Calculations on AcTc₂O₈I [#164] with r2SCAN shifted to the HSE06 gap yield a calculated onset above band gap of 0.06 eV, an onset of direct absorption at 10 per μm of 2.54 eV, a direct absorption at 589 nm of 0.00 per μm and an efficiency of an ideal solar cell 0.5 μm thick by direct absorption of 14.6 %.
With r2SCAN meta-GGA, we obtain for Er₂CuAl₃ [#166] a formation energy of -0.52 eV/atom.
With the RPA on formation and cohesion (on r2SCAN's orbitals), we obtain for Ti6Si2B [P-62m] (remark: from hcp Ti) a formation energy by the RPA of -0.65 eV per atom.
With r2SCAN+U and HSE06, we obtain for Ag₂CrF₅ [#71] a strongest infrared line of 503 cm-1, a strongest infrared line's intensity of 597 km/mol, a total infrared intensity of 2044 km/mol and a highest polar longitudinal frequency of 624 cm-1.
Calculations on ordered ZnS₀.₅Se₀.₂₅Te₀.₂₅ [#115] with r2SCAN0 yield a calculated widest gap near the Fermi level of 2.940 eV and a calculated gap between filled and empty levels of 2.940 eV.
With r2SCAN + spin-orbit coupling, we obtain for In(SO₄)(OH) [#15] a valence spin splitting of 0.00 meV, a valence spin splitting coefficient α of 0.00 eV Å, a conduction spin splitting of 0.00 meV and a conduction spin splitting coefficient α of 0.00 eV Å.
Calculations on ZrTiAs [#139] with r2SCAN meta-GGA yield a density of 6.70 g/cm³, an energy above competing phases of -86 meV/atom, a cohesive energy of 5.50 eV/atom and a states at Fermi level of 0.46 per eV per atom.
Calculations on the point defect S_F in SrCF [#12] (growth conditions giving the lowest defect formation energy) with r2SCAN with HSE06 band edges yield a formation energy with Fermi level at valence band top (charge +3) of -0.32 eV, a formation energy with Fermi level at valence band top (charge +2) of 0.78 eV, a formation energy with Fermi level at valence band top (charge +1) of 0.88 eV, a formation energy with Fermi level at valence band top (charge 0) of 4.62 eV and a formation energy with Fermi level at valence band top (charge -1) of 6.57 eV.
With r2SCAN meta-GGA, we obtain for Fe₅Se₄ [#87] a field gradient Vzz (Se) of -14.6 ×10²¹ V/m² and a field gradient's asymmetry (Se) of 0.44.
With r2SCAN meta-GGA, we obtain for double perovskite Ba₂ErRuO₆ a formation energy of -2.79 eV/atom.
Calculations on Ni₂AuSn₂Sb₂(10-11) surface [#166] (t_film = 7.3 Å) with DFT (PBEsol) yield a density of states within about 0.2 eV of the Fermi level of 0.493 states/eV per atom.
With r2SCAN meta-GGA, we obtain for In2O3 [C2/m] a lowest optical phonon at the zone centre (negative if imaginary) of 45.96 cm⁻¹.
Calculations on Y₂PI₂ [#164] with r2SCAN+rVV10 yield an absorption of a small sphere in water (400 to 700 nm) of 9.8 μm²/μm³ and an absorption of a small sphere in water (700 to 1350 nm) of 18 μm²/μm³.
Calculations on La12Ni6Ge [Im-3] with r2SCAN meta-GGA yield a colour CIELAB (L*) of 79, a colour CIELAB (a*) of 0.00, a colour CIELAB (b*) of 3 and a colour CIELAB (C*) of 3.
Calculations on the point defect C_N in calcium magnesium nitride [#164] (growth conditions giving the lowest defect formation energy) with r2SCAN with HSE06 band edges yield a formation energy with Fermi level in mid gap of 1.86 eV.
With HSE06+D3, we obtain for rock-salt MgSe [Fm-3m] a calculated band gap of 2.76 eV. In the lab, MgSe (zincblende, F-43m) shows a band gap of 4.0 eV.
Calculations on nickel ferrite [#12] with r2SCAN+U yield a bulk modulus of 192 GPa. Experiment gives NiFe2O4 (Fd-3m) a bulk modulus of 187.7 GPa (polycrystal, 298 K, adiabatic).
Calculations on CsCdBi [#129] (shear strain of +3.6% between the [100] and [001] directions) with r2SCAN meta-GGA (remark: without LO-TO splitting) yield a highest zone-center phonon frequency of 121 cm-1.
With DFT (PBEsol), we obtain for In3P2As [Imm2] a volume of 26.3 Å³/atom.
Calculations on CuMgScS₃ [#11] with HSE06 hybrid DFT yield a calculated band gap of 1.47 eV.
With HSE06 hybrid DFT, we obtain for dinitrogen tetroxide [#204] a calculated least direct gap of 4.60 eV.
Calculations on GaAlB2O6 [C2/c] with r2SCAN meta-GGA yield an electronic permittivity by r2SCAN of 3.31.
With r2SCAN+U, we obtain for BaPuV₂O₈ [#12] a site moments (Pu) of 3.51 μB.
Calculations on delafossite copper gallium oxide [#166] (T = 600 K) with r2SCAN meta-GGA yield a lattice thermal conductivity of 12 W/(m K), an isotopically pure lattice thermal conductivity of 12 W/(m K), a lattice thermal conductivity in 100 nm grains of 7.5 W/(m K), a lattice thermal diffusivity of 3.3 mm²/s, an isochoric heat capacity of 3.53 MJ/(m³ K) and a heat capacity weighted anharmonic linewidth percent of frequency of 4.3.
Calculations on Ba₂AgSb [#38] with r2SCAN+rVV10 yield a reflectance (450 nm) of 37 %, a reflectance (550 nm) of 33 %, a reflectance (633 nm) of 31 % and a reflectance (650 nm) of 32 %.
With r2SCAN meta-GGA, we obtain for La₂Cu₂O₂TeS [#99] a shear modulus of 34.4 GPa, a Young's modulus of 90.3 GPa, a Poisson ratio of 0.31, a density of 6.62 g/cm³, a hydrostatic bulk modulus of 79.0 GPa and a universal anisotropy index of 0.72.
With r2SCAN+rVV10, we obtain for ordered AgInTe₁.₅Se₀.₅ [#5] an energy above hull of 6 meV/atom, a cohesive energy of 3.09 eV/atom, a density of 5.90 g/cm³ and a formation energy with spin-orbit coupling of -0.358 eV/atom.
Calculations on Pb₉(ClO₄)₂F₁₆ [#148] with r2SCAN+rVV10 yield a mean Bader charge (Pb) of 1.61 e, a mean Bader charge (Cl) of 3.30 e, a mean Bader charge (O) of -1.05 e and a mean Bader charge (F) of -0.79 e.
With DFT (PBEsol), we obtain for ordered NbAs₀.₅P₀.₅(120) surface [#31] a surface energy of 1.89 J/m2.
Calculations on VCo₃ [#194] (under biaxial strain of +1.5% in the (0001) plane) with HSE06 hybrid DFT yield a density of states within about 0.4 eV of the Fermi level of 0.348 states/eV per atom.
With r2SCAN meta-GGA, we obtain for Sc₂Rh₅Ge [#55] a volume of 14.8 Å³/atom.
With DFT (PBEsol), we obtain for YInSc₂Al₂N₆ [#8] a formation energy of -1.27 eV/atom.